DFT results

Compound	Symmetry	Method	Result
GaAl3P4	P-43m	GW (G₀W₀@r²SCAN)	calculated least direct gap 2.60 eV; quasiparticle weight at valence top 0.77; quasiparticle weight at conduction bottom 0.80; calculated band gap with spin-orbit coupling 2.58 eV; calculated least direct gap with spin-orbit coupling 2.58 eV
BaAs2F8	C2/m	HSE06	calculated least direct gap 6.10 eV; calculated band gap with spin-orbit coupling 6.09 eV